DFT results

When orthorhombic scandium orthoarsenate (space group #65) is calculated with DFT-PBEsol, the unit cell volume (12 atoms) is 126.7 Å³. When tetragonal CuSn2ZnO4 (space group #99) is calculated with r²SCAN+D3(BJ), the cell volume is 113.3 Å³ and the number of formula units Z is 1. We ran r²SCAN+rVV10 on RbKAuSb (space group Ama2) and found that its volume of the unit cell is 557.0 Å³ and its number of formula units Z is 4. When monoclinic Al5N3As2 (space group #5) is calculated with MS-PBEl, the unit cell volume is 290.1 Å³ and the number of atoms in the cell is 20.